Computed values

Calculations on HfSe2SnTe2 in P2/m, no. 10 with rVV10 yield a unit cell volume (6 atoms) of 183.6 Å³.

Calculations on SnPb3O8 in Immm with DFT-PBEsol yield a volume of the unit cell of 328.4 Å³ and a number of formula units Z of 2.

Calculations on intermetallic IrPdIn2 in P4/mmm, no. 123 with r²SCAN+rVV10 yield a conventional cell volume (Z = 1) of 67.48 Å³.

Calculations on CdHg4Se3Te2 in Cm, no. 8 with Stillinger-Weber (force field) yield a cell volume of 605.7 Å³ and a number of formula units Z of 2.

With DFT-r2SCAN, we obtain for the yttrium bismuth oxide YBi15O24 in Pm, no. 6 a unit cell volume (40 atoms) of 682.0 Å³.

With SevenNet-l3i5 (machine-learned potential), we obtain for Mo2IrO6 in P-3m1 (remark: not the ground state; doubtful: it relaxed to a cell whose proportions differ from the given one's by over 8%) a unit cell volume of 96.35 Å³ and a number of formula units Z of 1.

With DFT-HSE06, we obtain for CdInSbSe in R3m a volume of the conventional unit cell (hexagonal axes) of 386.8 Å³ and a number of atoms in the cell of 12.

Calculations on the scandium arsenide Sc5As2 in Cmcm, no. 63 with DFT-PBEsol yield a unit-cell volume (28 atoms) of 553.6 Å³ and a volume per atom of 19.77 Å³.

With DFT-r2SCAN, we obtain for the zirconium gold gallium nitride Zr4AuGaN2 in P-6m2, no. 187 a unit cell volume (Z = 1) of 130.6 Å³.

With DFT-r2SCAN, we obtain for alpha-AlBaCaF7 a volume of the conventional unit cell of 538.8 Å³ and a number of atoms in the cell of 40.

Calculations on CaMgAu2Sn in I-4m2 with HISS yield a unit-cell volume of 232.9 Å³, a number of formula units Z of 2 and a volume per atom of 23.29 Å³.

With DFT-r2SCAN, we obtain for the vanadium nickel antimonide VNi15Sb4 in P4/mmm, no. 123 a volume of the unit cell of 245.0 Å³ and a number of atoms in the cell of 20.

With PET-OMat-S (machine-learned potential), we obtain for TaWCN in P3m1 a volume of the conventional unit cell of 130.0 Å³ and a number of atoms in the cell of 12.

With DFT (LDA), we obtain for NaLi3Br4 in Pm-3m a volume of the conventional unit cell of 162.8 Å³ and a number of formula units Z of 1.

With DFT-r2SCAN, we obtain for intermetallic Ta3NbW2Re4 in I4/mmm, no. 139 a cell volume V of 645.2 Å³, a number of formula units Z of 4 and a volume per atom of 16.13 Å³.

Calculations on ZnMn3O7 in R-3 with DFT-r2SCAN yield a volume of the conventional unit cell (hexagonal axes, Z = 6) of 701.6 Å³ and a volume per atom of 10.63 Å³.

Calculations on NaCoP2S6 in P312 with r²SCAN+rVV10 yield a volume of the unit cell of 201.9 Å³ and a number of formula units Z of 1.

Calculations on Cd2O6SbY in R3, no. 146 with DFT-PBEsol yield a unit cell volume (hexagonal axes, 30 atoms) of 392.8 Å³.

With HSE03, we obtain for WMoGe4 in C2/m a conventional cell volume of 179.3 Å³, a number of formula units Z of 2 and a volume per atom of 14.94 Å³.

Calculations on intermetallic Pt3In2Cu in P-3m1, no. 164 with HISS yield a cell volume V (Z = 1) of 100.2 Å³.

Calculations on C3Ge5 in R3m, no. 160 with HISS yield a cell volume V (hexagonal axes, 24 atoms) of 360.2 Å³.

With Hartree-Fock, we obtain for Cs3InCl6 in R-3 a unit-cell volume (hexagonal axes) of 1252 Å³, a number of atoms in the cell of 30 and a volume per atom of 41.72 Å³.

Calculations on intermetallic ErMg2La in Fm-3m, no. 225 with DFT-PBEsol (remark: doubtful: the run may have ended in a false, metastable or unconverged electronic or spin state) yield a unit-cell volume of 460.1 Å³ and a number of atoms in the cell of 16.

Calculations on SrZnCl4 in I41/a with SOGGA yield a cell volume (24 atoms) of 586.6 Å³.